DFT results

Fe2GeO4 (space group I4_1/a, No. 88); r²SCAN+U; zz component of the Fe electric-field-gradient tensor in its principal axis system: 15.6 ×10²¹ V/m²; EFG asymmetry (Fe): 0.82; zz component of the Ge electric-field-gradient tensor in its principal axis system: -0.23 ×10²¹ V/m²; EFG asymmetry (Ge): 0.43; absolute value of the nuclear quadrupole coupling constant of germanium: 1.11 MHz; highest Ge NQR frequency: 0.182 MHz
CaMgGe (space group F-43m, No. 216); PBEsol; formation energy from the elements: -0.51 eV per atom